Simulation summary

DFT-HSE06 run on serrabrancaite (MnPO4·H2O) finished: theoretical E_g (direct) = 3.84 eV
DFT-HSE06 run on Ge2TeSe (Pmc21) finished: theoretical E_g (direct) = 0.56 eV, bandgap calculated with spin–orbit coupling (SOC) = 0.39 eV, theoretical minimum vertical band gap in the presence of SOC = 0.47 eV
DFT-HSE06 run on ScGe3Te6 (P-1) finished: theoretical E_g (direct) = 0.90 eV
DFT-HSE06 run on Hg2SiSe4 (I-4) finished: theoretical E_g (direct) = 1.73 eV, bandgap calculated with spin–orbit coupling (SOC) = 1.60 eV, theoretical minimum vertical band gap in the presence of SOC = 1.60 eV
DFT-HSE06 run on Ag2Al2TeS3 (C2) finished: theoretical E_g (direct) = 2.64 eV, bandgap calculated with spin–orbit coupling (SOC) = 2.54 eV, volumetric mass density = 4.35 g/cc, energy relative to the most stable decomposition products = 40 meV atom⁻¹
DFT-HSE06 run on Hg2Zn2TeSe3 (C2) finished: theoretical E_g (direct) = 0.93 eV
DFT-HSE06 run on Ba2ZnWO6 (Fm-3m) finished: theoretical E_g (direct) = 4.56 eV, bandgap calculated with spin–orbit coupling (SOC) = 4.46 eV
DFT-HSE06 run on Cs2BaP4O12 (I-4) finished: theoretical E_g (direct) = 7.45 eV, bandgap calculated with spin–orbit coupling (SOC) = 7.40 eV
DFT-HSE06 run on CsLi2TeI (I4mm) finished: theoretical E_g (direct) = 3.73 eV, bandgap calculated with spin–orbit coupling (SOC) = 3.44 eV, theoretical minimum vertical band gap in the presence of SOC = 3.48 eV
DFT-r2SCAN run on barium hexafluorostannate (R-3m) finished: theoretical E_g (direct) = 6.11 eV, bandgap calculated with spin–orbit coupling (SOC) = 6.12 eV
DFT-HSE06 run on MgCrP2O7 (P-1) finished: theoretical E_g (direct) = 4.48 eV
DFT-HSE06 run on BaB4O6F2 (P21/c) finished: theoretical E_g (direct) = 8.64 eV, bandgap calculated with spin–orbit coupling (SOC) = 8.52 eV